| formula | space group | theory | remark | result |
|---|---|---|---|---|
| Ag2Y2TeSe3 | Cm | r2SCAN + SOC | - | 600 K thermoelectric power (TEP) without doping -13 uV/K; 900 K thermoelectric power (TEP) without doping -37 uV/K |
| AgYTe2 | P-421m | r2SCAN + SOC | The undoped crystal's own electrons and holes change the coefficient by 10 μV/K or more up to 10¹⁸ per cm³ at 900 K, and the second set's often at heavier doping and lower temperature too. Those values hang on the gap, and on giving electrons and holes the same relaxation time. r2SCAN usually makes a gap too narrow. HSE06 gives these bands a gap of 1.38 eV | a-axis Seebeck coefficient αa (undoped, T = 600 K) 352 uV/K; a-axis Seebeck coefficient αa (undoped, T = 900 K) 256 uV/K; intrinsic c-axis thermopower at 600 K -150 uV/K; intrinsic c-axis thermopower at 900 K -165 uV/K |
| Mo2SeS3 | P3m1 | r2SCAN + SOC | The undoped crystal's own electrons and holes change the coefficient by 10 μV/K or more up to 10¹⁹ per cm³ at 900 K, and the second set's often at heavier doping and lower temperature too. Those values hang on the gap, and on giving electrons and holes the same relaxation time. r2SCAN usually makes a gap too narrow. HSE06 gives these bands a gap of 1.16 eV | 600 K thermoelectric power (TEP) without doping -135 uV/K; 900 K thermoelectric power (TEP) without doping -102 uV/K |
| Ba2ZnZrS5 | Cmc21 | r2SCAN + SOC | The undoped crystal's own electrons and holes change the coefficient by 10 μV/K or more up to 10¹⁸ per cm³ at 900 K, and the second set's often at heavier doping and lower temperature too. Those values hang on the gap, and on giving electrons and holes the same relaxation time. r2SCAN usually makes a gap too narrow. HSE06 gives these bands a gap of 1.78 eV | 600 K thermoelectric power (TEP) without doping -595 uV/K; 900 K thermoelectric power (TEP) without doping -465 uV/K |
| skippenite (Bi2TeSe2) | - | r2SCAN + SOC | The undoped crystal's own electrons and holes change the coefficient by 10 μV/K or more up to 10¹⁹ per cm³ at 300 K, up to 10²⁰ at 600 K and up to 10²⁰ at 900 K, and the second set's often at heavier doping and lower temperature too. Those values, of which some even have their sign reversed, hang on the gap, and on giving electrons and holes the same relaxation time. r2SCAN usually makes a gap too narrow. HSE06 gives these bands a gap of 0.19 eV | a-axis Seebeck coefficient αa (undoped, T = 300 K) -115 uV/K; a-axis Seebeck coefficient αa (undoped, T = 600 K) -71 uV/K; intrinsic c-axis thermopower at 300 K 68 uV/K; intrinsic c-axis thermopower at 600 K 189 uV/K; intrinsic c-axis thermopower at 900 K 225 uV/K |
| InAuS | P21/c | r2SCAN + SOC | The undoped crystal's own electrons and holes change the coefficient by 10 μV/K or more up to 10¹⁸ per cm³ at 900 K, and the second set's often at heavier doping and lower temperature too. Those values hang on the gap, and on giving electrons and holes the same relaxation time. r2SCAN usually makes a gap too narrow. HSE06 gives these bands a gap of 1.37 eV | intrinsic Seebeck coefficient along the direction of highest electrical conductivity at 600 K 402 uV/K; intrinsic Seebeck coefficient along the direction of highest electrical conductivity at 900 K 168 uV/K; S (undoped, second-best conducting axis, 600 K) 59 uV/K; S (undoped, second-best conducting axis, 900 K) -110 uV/K; intrinsic S at T = 600 K along the principal axis with the smallest σ -870 uV/K; intrinsic S at T = 900 K along the principal axis with the smallest σ -602 uV/K |
| ZnNaAs | P4/nmm | r2SCAN + SOC | The undoped crystal's own electrons and holes change the coefficient by 10 μV/K or more up to 10¹⁸ per cm³ at 900 K, and the second set's often at heavier doping and lower temperature too. Those values hang on the gap, and on giving electrons and holes the same relaxation time. r2SCAN usually makes a gap too narrow | a-axis Seebeck coefficient αa (undoped, T = 600 K) -239 uV/K; a-axis Seebeck coefficient αa (undoped, T = 900 K) -154 uV/K; intrinsic c-axis thermopower at 600 K 241 uV/K; intrinsic c-axis thermopower at 900 K -81 uV/K |
| Sr3GeN3 | R-3 | HSE06 + SOC | - | a-axis Seebeck coefficient αa (undoped, T = 600 K) -413 uV/K; a-axis Seebeck coefficient αa (undoped, T = 900 K) -297 uV/K; intrinsic c-axis thermopower at 600 K 384 uV/K; intrinsic c-axis thermopower at 900 K 218 uV/K |
| SbSe | Imm2 | HSE06 + SOC | - | 300 K thermoelectric power (TEP) without doping 77 uV/K; 600 K thermoelectric power (TEP) without doping 22 uV/K; 900 K thermoelectric power (TEP) without doping -6 uV/K |
| Cu2SrGeS4 | P3221 | r2SCAN + SOC | - | a-axis Seebeck coefficient αa (undoped, T = 900 K) -314 uV/K; intrinsic c-axis thermopower at 900 K -740 uV/K |
| NbScMg2N4 | P2/m | r2SCAN + SOC | The undoped crystal's own electrons and holes change the coefficient by 10 μV/K or more up to 10¹⁸ per cm³ at 600 K and up to 10¹⁹ at 900 K, and the second set's often at heavier doping and lower temperature too. Those values, of which some even have their sign reversed, hang on the gap, and on giving electrons and holes the same relaxation time. r2SCAN usually makes a gap too narrow. HSE06 gives these bands a gap of 1.08 eV | intrinsic S at T = 300 K along the principal axis with the smallest σ -33 uV/K; intrinsic S at T = 600 K along the principal axis with the smallest σ 235 uV/K; intrinsic S at T = 900 K along the principal axis with the smallest σ 261 uV/K |
| IrSbAs | P21/c | HSE06 + SOC | - | 600 K thermoelectric power (TEP) without doping 442 uV/K; 900 K thermoelectric power (TEP) without doping 305 uV/K |
| TiZrSe4 | P2/m | r2SCAN + SOC | The undoped crystal's own electrons and holes change the coefficient by 10 μV/K or more up to 10¹⁹ per cm³ at 300 K, up to 10²⁰ at 600 K and up to 10²⁰ at 900 K, and the second set's often at heavier doping and lower temperature too. Those values hang on the overlap, and on giving electrons and holes the same relaxation time. r2SCAN can close a real gap. HSE06 gives these bands a gap of 0.23 eV | 300 K thermoelectric power (TEP) without doping 20 uV/K; 600 K thermoelectric power (TEP) without doping 22 uV/K; 900 K thermoelectric power (TEP) without doping 22 uV/K |
| InAsSe3 | Cmc21 | HSE06 + SOC | - | 600 K thermoelectric power (TEP) without doping -392 uV/K; 900 K thermoelectric power (TEP) without doping -272 uV/K |
| HfSc2S5 | Cmcm | r2SCAN + SOC | - | a-axis Seebeck coefficient αa (undoped, T = 900 K) -606 uV/K; intrinsic Sbb(900 K) 136 uV/K; intrinsic c-axis thermopower at 900 K 932 uV/K |
| Cd2SnGeAs4 | I-4 | r2SCAN + SOC | The undoped crystal's own electrons and holes change the coefficient by 10 μV/K or more up to 10¹⁸ per cm³ at 300 K, up to 10¹⁹ at 600 K and up to 10²⁰ at 900 K, and the second set's often at heavier doping and lower temperature too. Those values, of which some even have their sign reversed, hang on the gap, and on giving electrons and holes the same relaxation time. r2SCAN usually makes a gap too narrow. HSE06 gives these bands a gap of 0.39 eV | a-axis Seebeck coefficient αa (undoped, T = 300 K) -90 uV/K; a-axis Seebeck coefficient αa (undoped, T = 600 K) -72 uV/K; a-axis Seebeck coefficient αa (undoped, T = 900 K) -66 uV/K; intrinsic c-axis thermopower at 300 K -83 uV/K; intrinsic c-axis thermopower at 600 K -70 uV/K; intrinsic c-axis thermopower at 900 K -61 uV/K |
| AlPt2Zr2Sb | I-42d | r2SCAN + SOC | The undoped crystal's own electrons and holes change the coefficient by 10 μV/K or more up to 10¹⁸ per cm³ at 900 K, and the second set's often at heavier doping and lower temperature too. Those values hang on the gap, and on giving electrons and holes the same relaxation time. HSE06 gives these bands a gap of 1.33 eV | 600 K thermoelectric power (TEP) without doping -285 uV/K; 900 K thermoelectric power (TEP) without doping -284 uV/K |
| InSb2S4Cl | C2/m | r2SCAN + SOC | - | 900 K thermoelectric power (TEP) without doping -596 uV/K |
| In4RhCa | Pmma | r2SCAN + SOC | The undoped crystal's own electrons and holes change the coefficient by 10 μV/K or more up to 10²¹ per cm³ at 300 K, up to 10²¹ at 600 K and up to 10²¹ at 900 K, and the second set's often at heavier doping and lower temperature too. Those values, of which some even have their sign reversed, hang on the overlap, and on giving electrons and holes the same relaxation time. HSE06 gives these bands no gap | 300 K thermoelectric power (TEP) without doping 0 uV/K; 600 K thermoelectric power (TEP) without doping 1 uV/K; 900 K thermoelectric power (TEP) without doping 3 uV/K |
| Sc2Pt3Si2 | Pbam | HSE06 + SOC | - | a-axis Seebeck coefficient αa (undoped, T = 300 K) 2 uV/K; a-axis Seebeck coefficient αa (undoped, T = 600 K) -12 uV/K; a-axis Seebeck coefficient αa (undoped, T = 900 K) -31 uV/K; intrinsic Sbb(300 K) 34 uV/K; intrinsic Sbb(600 K) 55 uV/K; intrinsic Sbb(900 K) 65 uV/K |
| Cu2Ba3K2Sb2S10 | C2/m | r2SCAN + SOC | The undoped crystal's own electrons and holes change the coefficient by 10 μV/K or more up to 10¹⁸ per cm³ at 900 K, and the second set's often at heavier doping and lower temperature too. Those values hang on the gap, and on giving electrons and holes the same relaxation time. r2SCAN usually makes a gap too narrow | intrinsic Seebeck coefficient along the direction of highest electrical conductivity at 900 K -314 uV/K; S (undoped, second-best conducting axis, 900 K) -626 uV/K; intrinsic S at T = 900 K along the principal axis with the smallest σ -304 uV/K |
| Bi2SeS2 | R-3m | r2SCAN + SOC | The undoped crystal's own electrons and holes change the coefficient by 10 μV/K or more up to 10¹⁹ per cm³ at 600 K and up to 10²⁰ at 900 K, and the second set's often at heavier doping and lower temperature too. Those values, of which some even have their sign reversed, hang on the gap, and on giving electrons and holes the same relaxation time. r2SCAN usually makes a gap too narrow. HSE06 gives these bands a gap of 0.62 eV | a-axis Seebeck coefficient αa (undoped, T = 300 K) -429 uV/K; a-axis Seebeck coefficient αa (undoped, T = 600 K) -228 uV/K; a-axis Seebeck coefficient αa (undoped, T = 900 K) -156 uV/K; intrinsic c-axis thermopower at 300 K 204 uV/K; intrinsic c-axis thermopower at 600 K 357 uV/K; intrinsic c-axis thermopower at 900 K 399 uV/K |
| hexagonal SmH3 | P-3c1 | r2SCAN + SOC | The undoped crystal's own electrons and holes change the coefficient by 10 μV/K or more up to 10¹⁸ per cm³ at 300 K, up to 10¹⁹ at 600 K and up to 10¹⁹ at 900 K, and the second set's often at heavier doping and lower temperature too. Those values hang on the gap, and on giving electrons and holes the same relaxation time. r2SCAN usually makes a gap too narrow. In the DFT code and without spin-orbit coupling, HSE06 gives these bands a gap of 0.43 eV | 300 K thermoelectric power (TEP) without doping 45 uV/K; 600 K thermoelectric power (TEP) without doping 31 uV/K; 900 K thermoelectric power (TEP) without doping 24 uV/K |
| IrLuSi | Pnma | r2SCAN + SOC | The undoped crystal's own electrons and holes change the coefficient by 10 μV/K or more up to 10²¹ per cm³ at 300 K, up to 10²¹ at 600 K and up to 10²¹ at 900 K, and the second set's often at heavier doping and lower temperature too. Those values, of which some even have their sign reversed, hang on the overlap, and on giving electrons and holes the same relaxation time. HSE06 gives these bands no gap | 300 K thermoelectric power (TEP) without doping -5 uV/K; 600 K thermoelectric power (TEP) without doping -10 uV/K; 900 K thermoelectric power (TEP) without doping -12 uV/K |
| LaSr3P3 | P213 | HSE06 + SOC | - | 900 K thermoelectric power (TEP) without doping 561 uV/K |
| ScCuSrSeS2 | Cmcm | r2SCAN + SOC | The undoped crystal's own electrons and holes change the coefficient by 10 μV/K or more up to 10¹⁸ per cm³ at 900 K, and the second set's often at heavier doping and lower temperature too. Those values hang on the gap, and on giving electrons and holes the same relaxation time. r2SCAN usually makes a gap too narrow. HSE06 gives these bands a gap of 1.68 eV | 600 K thermoelectric power (TEP) without doping 10 uV/K |
| Bi3AsSe3 | P21/m | r2SCAN + SOC | The undoped crystal's own electrons and holes change the coefficient by 10 μV/K or more up to 10¹⁹ per cm³ at 300 K, up to 10²⁰ at 600 K and up to 10²⁰ at 900 K, and the second set's often at heavier doping and lower temperature too. Those values, of which some even have their sign reversed, hang on the gap, and on giving electrons and holes the same relaxation time. r2SCAN usually makes a gap too narrow. HSE06 gives these bands a gap of 0.04 eV | 300 K thermoelectric power (TEP) without doping -10 uV/K; 600 K thermoelectric power (TEP) without doping -36 uV/K; 900 K thermoelectric power (TEP) without doping -62 uV/K |
| chalcopyrite SnZnN2 | - | r2SCAN + SOC | The undoped crystal's own electrons and holes change the coefficient by 10 μV/K or more up to 10¹⁹ per cm³ at 600 K and up to 10²⁰ at 900 K, and the second set's often at heavier doping and lower temperature too. Those values, of which some even have their sign reversed, hang on the gap, and on giving electrons and holes the same relaxation time. r2SCAN usually makes a gap too narrow. HSE06 gives these bands a gap of 1.18 eV | 300 K thermoelectric power (TEP) without doping -514 uV/K; 600 K thermoelectric power (TEP) without doping -225 uV/K; 900 K thermoelectric power (TEP) without doping -142 uV/K |
| W3Ca2O8 | Cm | HSE06 + SOC | - | intrinsic Seebeck coefficient along the direction of highest electrical conductivity at 900 K -211 uV/K; S (undoped, second-best conducting axis, 900 K) 789 uV/K; intrinsic S at T = 900 K along the principal axis with the smallest σ -246 uV/K |
| Sb8Se9S3 | P-1 | HSE06 | - | intrinsic Seebeck coefficient along the direction of highest electrical conductivity at 900 K -719 uV/K; S (undoped, second-best conducting axis, 900 K) -84 uV/K; intrinsic S at T = 900 K along the principal axis with the smallest σ -103 uV/K |
| Ag2SiTe3 | Cc | r2SCAN + SOC | The undoped crystal's own electrons and holes change the coefficient by 10 μV/K or more up to 10¹⁸ per cm³ at 600 K and up to 10¹⁹ at 900 K, and the second set's often at heavier doping and lower temperature too. Those values hang on the gap, and on giving electrons and holes the same relaxation time. r2SCAN usually makes a gap too narrow. HSE06 gives these bands a gap of 0.94 eV | 300 K thermoelectric power (TEP) without doping -530 uV/K; 600 K thermoelectric power (TEP) without doping -261 uV/K; 900 K thermoelectric power (TEP) without doping -135 uV/K |
| Bi3SeS3 | P21/m | HSE06 + SOC | - | intrinsic S at T = 300 K along the principal axis with the smallest σ -7 uV/K; intrinsic S at T = 600 K along the principal axis with the smallest σ -20 uV/K; intrinsic S at T = 900 K along the principal axis with the smallest σ -37 uV/K |